First-principles data

[r2SCAN meta-GGA] CaC2-type LuC2: shear elastic modulus = 51.5 GPa, Young's modulus of elasticity = 137 GPa, lateral contraction ratio ν = 0.33, density ρ = 8.67 g/cc, bulk modulus of elasticity = 126 GPa, universal elastic anisotropy index = 14 [experiment: density = 8.728 g/cm³ (X-ray)]
[r2SCAN meta-GGA] Gd6IrO12 (R-3): shear elastic modulus = 66.6 GPa, Young's modulus of elasticity = 174 GPa, lateral contraction ratio ν = 0.30, density ρ = 8.24 g/cc, bulk modulus of elasticity = 148 GPa, universal elastic anisotropy index = 0.05
[r²SCAN+rVV10] K2SeS2 (Cmc21): shear elastic modulus = 14 GPa, Young's modulus of elasticity = 35 GPa
[r²SCAN+rVV10] zeta-Cu10Sn3 (P63/m): shear elastic modulus = 52 GPa, Young's modulus of elasticity = 139 GPa